{"formula": "MgAg2CaF6", "sg": "P2_1/c", "xc": "DFT (r2SCAN)", "one-dimensional rms displacement of Ag atoms at 298 K [Å]": 0.132, "one-dimensional rms displacement of Ca atoms at 298 K [Å]": 0.096, "one-dimensional rms displacement of Mg atoms at 298 K [Å]": 0.090, "one-dimensional rms displacement of F atoms at 298 K [Å]": 0.138}
{"formula": "V2Te9", "sg": "C2/c", "xc": "r2SCAN+rVV10", "one-dimensional rms displacement of V atoms at 298 K [Å]": 0.117, "one-dimensional rms displacement of Te atoms at 298 K [Å]": 0.142}
{"formula": "Heusler GaMnCo2", "xc": "DFT (r2SCAN)", "one-dimensional rms displacement of Co atoms at 298 K [Å]": 0.064, "one-dimensional rms displacement of Mn atoms at 298 K [Å]": 0.061, "one-dimensional rms displacement of Ga atoms at 298 K [Å]": 0.065}
{"formula": "ordered CdSe0.25S0.75", "sg": "R3m", "xc": "r2SCAN+rVV10", "one-dimensional rms displacement of Cd atoms at 298 K [Å]": 0.144, "one-dimensional rms displacement of Se atoms at 298 K [Å]": 0.136, "one-dimensional rms displacement of S atoms at 298 K [Å]": 0.126}
{"formula": "CaNiF6", "sg": "R-3", "xc": "r2SCAN+U", "one-dimensional rms displacement of Ca atoms at 298 K [Å]": 0.134, "one-dimensional rms displacement of Ni atoms at 298 K [Å]": 0.106, "one-dimensional rms displacement of F atoms at 298 K [Å]": 0.159}
{"formula": "B2 CuPd", "sg": "Pm-3m", "xc": "DFT (r2SCAN)", "one-dimensional rms displacement of Pd atoms at 298 K [Å]": 0.086, "one-dimensional rms displacement of Cu atoms at 298 K [Å]": 0.092}
{"formula": "CdNaSb", "sg": "Pnma", "xc": "r2SCAN+rVV10", "one-dimensional rms displacement of Na atoms at 298 K [Å]": 0.168, "one-dimensional rms displacement of Cd atoms at 298 K [Å]": 0.141, "one-dimensional rms displacement of Sb atoms at 298 K [Å]": 0.125}
{"formula": "Cr3Ca3N5", "sg": "P-1", "xc": "DFT (r2SCAN)", "one-dimensional rms displacement of Ca atoms at 298 K [Å]": 0.096, "one-dimensional rms displacement of Cr atoms at 298 K [Å]": 0.073, "one-dimensional rms displacement of N atoms at 298 K [Å]": 0.096}
{"formula": "double perovskite lanthanum cobalt manganite", "sg": "P2_1/c", "xc": "r2SCAN+U", "one-dimensional rms displacement of La atoms at 298 K [Å]": 0.072, "one-dimensional rms displacement of Co atoms at 298 K [Å]": 0.062, "one-dimensional rms displacement of Mn atoms at 298 K [Å]": 0.055, "one-dimensional rms displacement of O atoms at 298 K [Å]": 0.084}
{"formula": "NiBaF5", "sg": "P2_12_12_1", "xc": "r2SCAN+U", "one-dimensional rms displacement of Ba atoms at 298 K [Å]": 0.096, "one-dimensional rms displacement of Ni atoms at 298 K [Å]": 0.084, "one-dimensional rms displacement of F atoms at 298 K [Å]": 0.114}
{"formula": "AuCuF4", "sg": "P-1", "xc": "DFT (r2SCAN)", "one-dimensional rms displacement of Cu atoms at 298 K [Å]": 0.116, "one-dimensional rms displacement of Au atoms at 298 K [Å]": 0.110, "one-dimensional rms displacement of F atoms at 298 K [Å]": 0.144}
{"formula": "NiTe6O13", "sg": "R-3", "xc": "r2SCAN+U", "one-dimensional rms displacement of Ni atoms at 298 K [Å]": 0.083, "one-dimensional rms displacement of Te atoms at 298 K [Å]": 0.087, "one-dimensional rms displacement of O atoms at 298 K [Å]": 0.104}